Calculated properties

Within DFT (PBEsol), Pd4PtZr [#216] is found to have a unit cell volume of 380.1 Å³ and a number of atoms in the cell of 24.
Within r2SCAN meta-GGA, AlCuIrTa [#216] is found to have a unit cell volume (16 atoms) of 233.0 Å³.
SrZnAsI [R-3m] was studied in rVV10, where its unit cell volume (hexagonal axes, 24 atoms) equals 731.5 Å³ and its volume per atom equals 30.48 Å³.
Within DFT (PBE), Ga10FeY3 [#47] is found to have a unit cell volume (Z = 1) of 270.8 Å³.
NaIO2F2 [#63] was studied in r2SCAN meta-GGA, where its unit cell volume (24 atoms) equals 372.7 Å³ and its volume per atom equals 15.53 Å³.
Within DFT (PBEsol), stannite SnCdCu2Se4 [#121] is found to have a unit cell volume of 384.0 Å³, a number of formula units Z of 2 and a volume per atom of 24.00 Å³.
GaAlNa2S4 [#121] was studied in WC, where its unit cell volume equals 313.5 Å³ and its number of formula units Z equals 2.
PtBaGe2 [#166] was studied in BLYP, where its unit cell volume (hexagonal axes) equals 310.5 Å³ and its number of atoms in the cell equals 12.
ilmenite-type NbLiO3 [#148] was studied in optB88-vdW, where its unit cell volume (hexagonal axes) equals 340.9 Å³ and its number of formula units Z equals 6.
Within r2SCAN meta-GGA, Ti5O [C2/c] is found to have a unit cell volume of 356.9 Å³, a number of formula units Z of 4 and a volume per atom of 14.87 Å³.
Au2Ca2SeTeF2 [#99] was studied in DFT-LDA, where its unit cell volume equals 145.4 Å³ and its number of formula units Z equals 1.
ZrPt2Se4Te2 [P3m1] was studied in r2SCAN+rVV10+SOC, where its unit cell volume (9 atoms) equals 215.6 Å³.
Within r2SCAN meta-GGA, Ca2AsH [P-3m1] is found to have a unit cell volume (4 atoms) of 101.7 Å³.
CaCdSn2P4 [I-4] was studied in r2SCAN meta-GGA, where its unit cell volume (16 atoms) equals 436.0 Å³ and its volume per atom equals 27.25 Å³.
Within DFT (PBEsol), ordered In0.8Ga0.2Sb0.4As0.6 [#160] is found to have a unit cell volume (hexagonal axes) of 886.7 Å³ and a number of atoms in the cell of 30.
BaMg2Sn [I4/mmm] was studied in r2SCAN meta-GGA, where its unit cell volume (Z = 4) equals 562.2 Å³.
AuPtRhHf [#47] was studied in MS-B86bl, where its unit cell volume equals 63.67 Å³ and its number of atoms in the cell equals 4.
Cu2O [#224] was studied in PET-MAD-S 1.6 (machine-learned potential), where its unit cell volume (6 atoms) equals 76.31 Å³.
InZn2Rh [#119] was studied in MACE-MPA-0 (machine-learned potential), where its unit cell volume equals 126.6 Å³ and its number of atoms in the cell equals 8.
GaPO4 [C2221] was studied in PET-OMAD-S (machine-learned potential), where its unit cell volume (Z = 4) equals 341.7 Å³.
Sn2SbO6 [#188] was studied in r2SCAN+rVV10, where its unit cell volume equals 234.0 Å³ and its number of formula units Z equals 2.
Within MACE-MPA-0 (machine-learned potential), Al6NbMo [#65] is found to have a unit cell volume of 241.5 Å³ and a number of formula units Z of 2.
Within EAM (force field), β-MgPd3 [Pm-3m] is found to have a unit cell volume (Z = 1) of 64.04 Å³.
Rh2MnZr [#225] was studied in r2SCAN meta-GGA, where its unit cell volume equals 254.2 Å³ and its number of formula units Z equals 4.